Calculated properties

According to r2SCAN, Co2Sn2Ge (space group Fmmm) has a net magnetic moment of 0.00 μB per formula unit.
According to r2SCAN, CaNiAs (space group P63/mmc) (remark: the magnetic order is undecided) has a total spin moment per formula unit of 0.22 μB.
According to r2SCAN, MnCo2Al (space group P4/mmm) (remark: other calculations of this phase find no net moment) has a total magnetic moment of 4.13 μB/formula unit.
According to PBE, W7Co (space group Im-3m) (remark: another spin order may be lower) has a net moment per formula unit of 1.73 μB.
At the HSE06 level, PbMnZnF6 (space group P312) (remark: another spin order may be lower) shows a net moment of 5.00 μB/formula unit.
At the PBE level, Ca2MnGe2 (space group P4/mbm) shows a total spin moment of 0.00 μB per formula unit.
According to r2SCANh, PdGe11O24 (space group P-1) has a magnetic moment of 0.00 μB/formula unit.
According to r2SCAN+U, CoMnF4 (space group P2/m) has a net magnetic moment of 5.00 μB/formula unit.
At the r2SCAN+U level, LiNi2H3P4O14 (space group Cc) (remark: the magnetic order is undecided) shows a magnetic moment of 4.00 μB per formula unit.
At the r2SCAN level, IrSi2 (space group C2/m) shows a net magnetisation of 0.00 μB per formula unit.
According to r2SCAN, NiPtSi2 (space group P21/m) has a magnetic moment of 0.00 μB per formula unit.
At the r2SCAN+rVV10 level, ZnGa2SiS6 (space group C2) shows a total spin moment of 0.00 μB/formula unit.
At the HSEsol level, K2Cd3Te4 (space group C222) shows a net magnetic moment per f.u. of 0.00 μB.
At the PBEsol level, dicalcium cuprate (Ca2CuO3) (space group Immm) shows a total spin moment of 0.00 μB/formula unit.
According to r2SCAN, KBa3O2 (space group Pmmn) has a magnetic moment of 0.00 μB/formula unit.
According to r2SCAN+U, Cu3ZnSi4O12 (space group Pmn21) (remark: the magnetic order is undecided) has a magnetic moment per formula unit of 1.0 μB.